DFT results

## Ag2GdSi2 in I4/mmm, #139
mBEEF results
total magnetic moment: 0.00 μB per formula unit

## InPrS2 in R-3m, #166
r²SCAN+rVV10 results
remark: 4f moments left out
net magnetic moment: 0.00 μB per formula unit

## AgScTe2 in P-3m1, #164
r²SCAN+rVV10 results
total magnetic moment per formula unit: 0.00 μB

## AlBS4Zn in I-4, #82
DFT (r2SCAN) results
net moment: 0.00 μB/formula unit

## C10H24N2NiO6 in C2, #5
HISS results
magnetic moment: 2.00 μB/formula unit

## As3B4P in I-42m, #121
DFT (r2SCAN) results
net moment: 0.00 μB/formula unit

## CrF6La in Fm-3m, #225
DFT (r2SCAN) results
remark: other calculations of this phase find no net moment
total magnetic moment: 3.00 μB/formula unit

## MgNi2Ga in Fm-3m
DFT-PBE results
net magnetic moment: 0.00 μB/formula unit